Calculated properties

Formula; Space group; Theory; Remark; Result
Ta2Ga; I4/mcm; r2SCAN; -; "cell volume V 201.0 Å³; number of formula units Z 4; volume per atom 16.75 Å³"
Li4Cl3F; Pm-3m; r2SCAN; -; "volume of the conventional unit cell (Z = 1) 119.1 Å³; volume per atom 14.89 Å³"
hexagonal cadmium selenide; -; r2SCAN; -; unit cell volume (4 atoms) 115.7 Å³
ScZrNiRu; Pmmm; r2SCAN; -; cell volume (4 atoms) 65.80 Å³
ScAl2As3; P-6m2; PET-OMAD-S (machine-learned potential); -; "cell volume V 112.6 Å³; number of atoms in the cell 6"
ZrCuGa; P6_3/mmc; r2SCAN; -; unit cell volume (6 atoms) 97.14 Å³
Hf6Ni16Si7; Fm-3m; r2SCAN; -; "cell volume (Z = 4) 1451 Å³; volume per atom 12.51 Å³"
monoclinic TbHO2; -; PBEsol; -; "cell volume 88.37 Å³; number of atoms in the cell 8; volume per atom 11.05 Å³"
silicon; -; r2SCAN; -; "unit cell volume (8 atoms) 161.0 Å³; volume per atom 20.12 Å³"
GePN3; P21; r²SCAN+rVV10; -; "cell volume V 118.2 Å³; number of atoms in the cell 10"
GaSb; P63/mmc; PBE; -; cell volume V (4 atoms) 98.27 Å³
RbCuO; I4/mmm; r2SCAN; -; "cell volume 522.7 Å³; number of atoms in the cell 24"
WMo2CrN4; P-6m2; PET-OMat-S (machine-learned potential); -; cell volume (Z = 1) 77.61 Å³
Cr3Al; Pm-3n; HSEsol; -; "unit-cell volume 90.60 Å³; number of atoms in the cell 8"
normal spinel iron orthotitanate; -; HSE06; -; "cell volume V 617.1 Å³; number of atoms in the cell 56; volume per atom 11.02 Å³"
W3MoSO7; Pm; PET-OMAD-S+D3(BJ) (machine-learned potential); -; "unit cell volume 144.3 Å³; number of formula units Z 1"
AgAlTiSe4; I-4; LDA; -; unit cell volume (Z = 2) 335.4 Å³
Ag2PS3; P-1; r²SCAN+D4; -; "volume of the conventional unit cell 249.6 Å³; number of atoms in the cell 12"
Sr2ZrSnO6; Amm2; MACE-MPA-0 (machine-learned potential); -; "volume of the unit cell (20 atoms) 286.9 Å³; volume per atom 14.34 Å³"
CuHg2AlSe4; I-4; HSE06+D3; -; unit cell volume (16 atoms) 387.7 Å³
NiPt3Si4; I4mm; MACE-MPA-0 (machine-learned potential); -; "unit cell volume 221.1 Å³; number of atoms in the cell 16"
titanium dioxide; Pnma; GFN1-xTB (tight binding); doubtful: it relaxed to a cell whose proportions differ from the given one's by over 8%; conventional cell volume (12 atoms) 178.0 Å³
cubic diamond (carbon); -; HSEsol; -; "volume of the conventional unit cell 44.16 Å³; number of atoms in the cell 8; volume per atom 5.520 Å³"
TaPO5; P4/nmm; PBEsol; -; "unit cell volume 166.5 Å³; number of formula units Z 2"